Simulation summary

[DFT-HSE06] NaLaCu2F8 in No. 97: max abs(m) in Cu atomic spheres = 0.81 μ_B
[DFT-HSE06] EuGe2VO7 in No. 5: max abs(m) in Eu atomic spheres = 5.93 μ_B, max abs(m) in V atomic spheres = 1.48 μ_B
[DFT-HSE06] C24H28Co2 in No. 2: max abs(m) in Co atomic spheres = 0.85 μ_B
[DFT-HSE06] hexagonal cerous oxide: max abs(m) in Ce atomic spheres = 0.93 μ_B
[DFT-HSE06] Sr3FeRhO6 in No. 167: max abs(m) in Fe atomic spheres = 4.01 μ_B, max abs(m) in O atomic spheres = 0.12 μ_B
[DFT-HSE06] PdTaF6 in No. 139: max abs(m) in Pd atomic spheres = 0.81 μ_B
[DFT-HSE06] SrMoSbO6 in No. 163: max abs(m) in Mo atomic spheres = 0.54 μ_B
[DFT-HSE06] Ba2InWO6 in I4/mmm: max abs(m) in W atomic spheres = 0.41 μ_B
[DFT-HSE06] NaFeP2O8 in P-1: max abs(m) in Fe atomic spheres = 4.10 μ_B
[DFT-HSE06] Ac2U2O7 in No. 227: max abs(m) in U atomic spheres = 1.66 μ_B
[DFT-HSE06] Ce2AuS4 in No. 12: max abs(m) in Ce atomic spheres = 0.97 μ_B
[DFT-HSE06] BaMg2F7 in No. 65: max abs(m) in F atomic spheres = 0.71 μ_B
[DFT-HSE06] BaCoNbO5 in C2/c: max abs(m) in Co atomic spheres = 2.93 μ_B, max abs(m) in O atomic spheres = 0.18 μ_B
[DFT-HSE06] Ag3IrF8 in No. 5: max abs(m) in Ir atomic spheres = 0.61 μ_B, max abs(m) in Ag atomic spheres = 0.41 μ_B, max abs(m) in F atomic spheres = 0.12 μ_B
[DFT-HSE06] MnSbO4 in No. 30: max abs(m) in Mn atomic spheres = 3.45 μ_B
[DFT-HSE06] Cs2SrTiCl6 in No. 225: max abs(m) in Ti atomic spheres = 1.56 μ_B